Computed values

| crystal | space group | system | functional | result |
|---|---|---|---|---|
| In2Te5(II) | - | - | r2SCAN+rVV10 | second-order elastic constant C46 0.2 GPa |
| AlGaO3 | No. 155 | v_Al center | r2SCAN with HSE06 band edges | luminescence band width at 300 K for capture of an electron by the defect with charge -2 0.77 eV |
| Br4NaPd | No. 14 | - | HSE06 | theoretical minimum direct band gap 1.52 eV |
| Ba3PdSn3 | C2/m | - | r2SCAN | density of states at the Fermi energy including spin-orbit interaction 0.26 per eV per atom |